Simulation summary

CdScO(AsO4) (space group C2/c); r2SCAN; cadmium 4d occupation number per atom 10; normalized first moment of the occupied Cd 4d projected density of states about the VBM -6.73 eV; scandium 3d occupation number per atom 1.2; normalized first moment of the occupied Sc 3d projected density of states about the VBM -2.66 eV; arsenic 4s occupation number per atom 0.5; normalized first moment of the occupied As 4s projected density of states about the VBM -8.85 eV
MgAg2ZrSe4 (space group I-4), lattice fixed to that of MgAg2TiSe4; AM05; harmonic mean of the directional hole effective masses 0.971 m0